At the r²SCAN with spin–orbit coupling level, electrons in the conduction band of CsAs4F13 (I-4) shows a S (900 K, doping 1e+18 cm⁻³) of -731 uV/K, a S (900 K, doping 1e+19 cm⁻³) of -533 uV/K, a S (900 K, doping 1e+20 cm⁻³) of -334 uV/K and a S (900 K, doping 1e+21 cm⁻³) of -130 uV/K. According to HSE06 with spin–orbit coupling, electrons in the conduction band of CsSn2Br5 (I4/mcm) has a S (900 K, doping 1e+18 cm⁻³) of -616 uV/K, a S (900 K, doping 1e+19 cm⁻³) of -418 uV/K, a S (900 K, doping 1e+20 cm⁻³) of -230 uV/K and a S (900 K, doping 1e+21 cm⁻³) of -109 uV/K.